Calculated properties

V5MoMn4 [P4/mmm, #123]
functional: DFT-r2SCAN
net moment per formula unit: 0.00 μB